Simulation summary

r2SCAN+rVV10 gives BaLaCuS3 (Pnma) an rms displacement of Ba along the a axis at 298 K of 0.109 angstrom, a √⟨u_b²⟩ of Ba at 298 K of 0.085 angstrom, a u_rms of Ba along c at 298 K of 0.097 angstrom, an rms displacement of La along the a axis at 298 K of 0.080 angstrom, a √⟨u_b²⟩ of La at 298 K of 0.076 angstrom and a u_rms of La along c at 298 K of 0.103 angstrom.